Calculated properties

compound; space group; functional; result
rhombohedral Ba3Rh(BO3)3; R-3, rhombohedral; DFT (r2SCAN); "elastic tensor component C11 135 GPa; elastic tensor component C12 57.5 GPa; elastic tensor component C13 74.9 GPa; elastic tensor component C33 197 GPa; elastic tensor component C44 49.6 GPa; elastic tensor component C14 1.0 GPa"
orthorhombic PbTi2O5; Pmmn, orthorhombic; DFT (r2SCAN); "elastic tensor component C44 32.9 GPa; elastic tensor component C55 34.0 GPa; elastic tensor component C66 91.9 GPa"
orthorhombic Ag2PbGeS4; Ama2, orthorhombic; DFT (r2SCAN); "elastic tensor component C11 78.6 GPa; elastic tensor component C12 23.4 GPa; elastic tensor component C13 26.8 GPa; elastic tensor component C22 55.2 GPa; elastic tensor component C23 23.1 GPa; elastic tensor component C33 36.8 GPa"
monoclinic Y6AgTe5; C2/m, monoclinic; r2SCAN+rVV10; "elastic tensor component C44 50.4 GPa; elastic tensor component C55 49.5 GPa; elastic tensor component C66 35.5 GPa; elastic tensor component C15 -20.5 GPa; elastic tensor component C25 20.4 GPa; elastic tensor component C35 -1.3 GPa"